When K4PtAu2 in R-3m is calculated with HSE06, the calculated direct gap Eg^dir is 1.48 eV and the D_calc is 4.82 g cm⁻³. When rhombohedral Li2MnVF6 in R3 is calculated with r2SCAN+U, the calculated direct gap Eg^dir is 2.91 eV. We ran HSE06 on orthorhombic CrCl2 in Pnnm and found that its calculated direct gap Eg^dir is 3.52 eV. We ran HSE06 on rhombohedral SbPSe3 in R3m and found that its calculated direct gap Eg^dir is 0.76 eV. We ran HSE06 on y-Y2Si2O7 and found that its calculated direct gap Eg^dir is 7.18 eV. We ran HSE06 on rhombohedral KScS2 in R-3m and found that its calculated direct gap Eg^dir is 3.70 eV. We ran HSE06 on tetragonal Cs2AgCl in P4/mmm and found that its calculated direct gap Eg^dir is 1.75 eV. We ran HSE06 on monoclinic CsAl2Cl7 in C2 and found that its calculated direct gap Eg^dir is 6.91 eV. We ran HSE06 on monoclinic GeCN2 in P2/c and found that its calculated direct gap Eg^dir is 2.86 eV. We ran r²SCAN on rhombohedral Na3LaBr6 in R3 and found that its calculated direct gap Eg^dir is 4.46 eV. When Tl2SnS3 in C2/m is calculated with HSE06, the calculated direct gap Eg^dir is 1.56 eV. Experimentally, it has a band gap of 1.44 eV (monoclinic). We ran r2SCAN+U on orthorhombic Li2Fe2(PO4)(P2O7) in Amm2 and found that its calculated direct gap Eg^dir is 0.33 eV. When monoclinic LaLuOSe2 in P21/m is calculated with HSE06, the calculated direct gap Eg^dir is 2.66 eV. We ran HSE06 on monoclinic K2PdF4 in C2/m and found that its calculated direct gap Eg^dir is 4.35 eV. When monoclinic SrSiS3 in P21/c is calculated with HSE06, the calculated direct gap Eg^dir is 4.30 eV. When orthorhombic CuNH2 in Cmcm is calculated with HSE06, the calculated direct gap Eg^dir is 3.58 eV.